At the r²SCAN level, ordered Cs₀.₅Na₀.₅VO₃ (No. 15) shows an average volume per atom of 16.7 Å^3/atom.
According to GGA-PBE, AlTiPt₂ (No. 225) has an average volume per atom of 15.5 Å^3/atom.